Computed values

crystal & symmetry & measured & theory & result \\
\hline
half-Heusler MgCuSb & - & - & PET-OMAD-S (machine-learned potential) & softest optical mode frequency at q = 0 (negative if unstable) 159.7 cm^-1; directionally averaged linear coefficient of thermal expansion (CTE) at 300 K 17.56 ppm/°C; Grüneisen constant γ at 300 K 1.785; molar heat capacity at constant pressure and 300 K 72.96 J/(mol K); S at 298.15 K 103.86 J/(mol K) \\
α-BeSO₄ & - & heat capacity = 85.8 J/(mol K) (α, tetragonal) & DFT (PBEsol) & softest optical mode frequency at q = 0 (negative if unstable) 170.2 cm^-1; directionally averaged linear coefficient of thermal expansion (CTE) at 300 K 14.48 ppm/°C; linear thermal expansion coefficient perpendicular to the c axis at 300 K 24.11 ppm/°C; c-axis coefficient of thermal expansion (CTE) at 300 K -4.777 ppm/°C; Grüneisen constant γ at 300 K 0.634; molar heat capacity at constant pressure and 300 K 86.52 J/(mol K) \\
Ge1 O2 & Cc & Ge1 O2 (amorphous): linear thermal expansion coefficient = 7 10⁻⁶/K; Ge1 O2 (hexagonal, P3121): heat capacity = 52.1 J/(mol K); Ge1 O2 (phase not stated): standard entropy = 40 J/(mol K) (298 K); Ge1 O2 (rutile, P42/mnm): Grüneisen parameter = 1.166 (293 K, thermal, from Hill average bulk modulus, ultrasonic pulse) & DFT (PBEsol) & softest optical mode frequency at q = 0 (negative if unstable) 38.07 cm^-1; directionally averaged linear coefficient of thermal expansion (CTE) at 300 K 7.021 ppm/°C; Grüneisen constant γ at 300 K 0.273; molar heat capacity at constant pressure and 300 K 53.79 J/(mol K); S at 298.15 K 64.08 J/(mol K) \\
lonsdaleite Ge & - & Ge (Fd-3m): linear thermal expansion coefficient = 5.75 10⁻⁶/K (273 to 373 K), linear thermal expansion coefficient = 5.8 10⁻⁶/K (p-type), Grüneisen parameter = 0.8 (thermal Grüneisen parameter), heat capacity = 23.5 J/(mol K) (293 K); Ge (cubic, Fd-3m): linear thermal expansion coefficient = 6.1 10⁻⁶/K & DFT (PBEsol) & softest optical mode frequency at q = 0 (negative if unstable) 41.57 cm^-1; directionally averaged linear coefficient of thermal expansion (CTE) at 300 K 5.850 ppm/°C; linear thermal expansion coefficient perpendicular to the c axis at 300 K 5.620 ppm/°C; c-axis coefficient of thermal expansion (CTE) at 300 K 6.309 ppm/°C; Grüneisen constant γ at 300 K 0.710; molar heat capacity at constant pressure and 300 K 23.20 J/(mol K) \\